Simulation summary

1. AlB2-type YB₂ (#191): PET-OMAD-S (machine-learned potential) entropy at 298.15 K 45.99 J/(mol K)
2. delafossite InCuO₂: GGA-PBEsol entropy at 298.15 K 97.04 J/(mol K)